DFT results

[PET-OMat, anharmonic (SCPH), on a structure that the potential relaxed and DFT didn't] tetragonal CsCd2 (P4/nmm), temperature: 100: vibrational entropy at 100 K by SCPH in a learned potential = 106.8 J/(mol K), temperature from which it is stable by SCPH in a learned potential = 0.0 K